Compound & Symmetry & Case & Theory & Remark & Result & experiment \\
\hline
CdTlF6 (cadmium thallium fluoride) & P-1, No. 2 & - & PET-MAD-S 1.6 (machine-learned potential) & doubtful: it includes the strain energy of another functional's geometry & ΔE_f -1.84 eV per atom & - \\
Ca2Pd9As3 (calcium palladium arsenide) & C2/c, No. 15 & - & DFT (r2SCAN) & - & resistivity × MFP, worst axis 31.7 ×10⁻¹⁶ Ω m² & - \\
WC-type tantalum monocarbide & - & - & DFT (PBEsol) & - & bulk elastic modulus 310 GPa & TaC (Fm-3m): bulk modulus = 330 GPa \\
SrBiO2Br & Cmcm, No. 63 & Se_Br defect & r2SCAN with HSE06 band edges & - & (0/+) charge transition level above the VBM 0.54 eV; (0/+) charge transition level below the CBM 3.72 eV; (-/0) charge transition level above the VBM 1.17 eV; (-/0) charge transition level below the CBM 3.08 eV & - \\
Zn3O(SO4)2 (zinc oxysulphate) & P2_1/m, No. 11 & C_O defect, 2e (0.63, 0.25, 0.26), under optimal growth conditions for forming this defect & r2SCAN with HSE06 band edges & - & E_form (E_F at midgap) 4.40 eV & - \\
Ca-Ga-Al compound Ca4GaAl3 & Pmm2, No. 25 & - & DFT (r2SCAN) & - & volume-normalized absorption cross section of a small nanosphere in water (400–700 nm) 29 μm²/μm³; volume-normalized absorption cross section of a small nanosphere in water (700–1350 nm) 4.3 μm²/μm³ & - \\
Ca2MgAg5 & I4/mmm & - & DFT (r2SCAN) & - & ΔE_f -0.18 eV per atom & - \\
Bi2Ge4Se7 & Cm, No. 8 & - & hybrid DFT (HSE06) & - & theoretical smallest direct band-gap energy E_g,dir 0.60 eV & - \\